DFT results

* In<sub>5</sub>Ga<sub>2</sub>P<sub>4</sub>As<sub>3</sub> (R3m): PET-OMat-S (machine-learned potential) unit cell volume (hexagonal axes) 1100 Å³, number of formula units Z 3
* MgCN<sub>2</sub> (R-3m): MS2 unit cell volume (hexagonal axes) 129.2 Å³, number of formula units Z 3
* Ba<sub>2</sub>Mo<sub>2</sub>CO<sub>5</sub> (P4/mmm): MS-PBEl unit cell volume 136.1 Å³, number of atoms in the cell 10
* GeSi<sub>2</sub> (P3m1): GFN1-xTB (tight binding) unit cell volume 136.3 Å³, number of formula units Z 2, volume per atom 22.72 Å³
* W<sub>2</sub>Ru<sub>5</sub>Cu (Amm2): DFT (PBEsol) unit cell volume (Z = 2) 218.3 Å³
* AgCu<sub>2</sub>ZrSe<sub>4</sub> (I-42m): DFT (r2SCAN) unit cell volume 383.8 Å³, number of atoms in the cell 16
* Bi24RhSb7Se48 (Cm): r2SCAN+rVV10 unit cell volume 4658 Å³, number of formula units Z 2
* La<sub>2</sub>Mn<sub>2</sub>SiO<sub>7</sub> (P-42<sub>1</sub>m): DFT (r2SCAN) unit cell volume (Z = 2) 338.2 Å³
* Sc<sub>2</sub>FeCo (P4/mmm): MACE-MPA-0 (machine-learned potential) unit cell volume (4 atoms) 61.50 Å³, volume per atom 15.37 Å³
* Sr<sub>2</sub>PtAl (R3m): mBEEF unit cell volume (hexagonal axes, 12 atoms) 407.6 Å³
* SnTe (Ama2): r2SCAN+rVV10 unit cell volume 257.0 Å³, number of formula units Z 4
* B<sub>2</sub>P<sub>2</sub>O<sub>7</sub>F<sub>2</sub> (C2): DFT (r2SCAN) unit cell volume (26 atoms) 292.0 Å³, volume per atom 11.23 Å³
* Ni<sub>2</sub>Cu<sub>2</sub>CdGe (P-6m2): PET-OMat-S (machine-learned potential) unit cell volume 80.49 Å³, number of atoms in the cell 6
* half-Heusler HfPtSn: vdW-DF3-opt2 unit cell volume (12 atoms) 254.6 Å³
* PtPbS (Pca2<sub>1</sub>): PET-MAD-S 1.6 (machine-learned potential) unit cell volume 248.2 Å³, number of formula units Z 4
* Mg2PbSiSb4 (I-4): DFT (PBEsol) unit cell volume (Z = 2) 524.8 Å³